First-principles data

We ran r2SCAN meta-GGA on Ir₂Si₃ in P4̄c2 and found that its unit cell volume (20 atoms) is 288.8 Å³.